With r2SCAN, we obtain for K1 Pt1 Zn1 (P4/nmm) an E_f of -0.28 eV per atom.
With PET-OMAD-S (machine-learned potential), we obtain for cubic antiperovskite Sr3NSb (remark: without LO-TO splitting) a top zone-centre optical mode of 245 cm⁻¹.
With PW91, we obtain for O2 Sn1 Zn1 (P4mm) (under an applied pressure of 6 GPa) a theoretical smallest direct gap of 1.275 eV.
With r2SCAN, we obtain for Br1 K1 O3 (R3m) a CBM effective mass of 0.66 m₀.
With r2SCAN, we obtain for Ca2 Ir1 Ni1 O6 (P21/c) a mass per unit volume of 6.31 g/cc and a crystal binding energy relative to isolated atoms of 5.25 eV per atom.
Calculations on Ni2 Rh1 Ti1 (P4/mmm) with r2SCAN yield a mass per unit volume of 9.03 g/cc, a decomposition energy ΔEd (compound minus competing phases) of -22 meV/atom, a crystal binding energy relative to isolated atoms of 5.41 eV per atom and a D(EF) of 0.46 per eV per atom.
With r2SCAN, we obtain for sodium metathioantimonite (NaSbS2) (Fd-3m) a mass per unit volume of 3.82 g/cc, a decomposition energy ΔEd (compound minus competing phases) of 66 meV/atom and a crystal binding energy relative to isolated atoms of 3.12 eV per atom. Experiment gives NaSbS2 (β, NaCl type, high-temperature modification, Fm-3m) a density of 3.54 g/cm³ (directly measured, not X-ray density).
Calculations on Cu3 F8 K4 (I4/mmm) with r2SCAN yield a theoretical direct gap Eg^dir of 0.31 eV.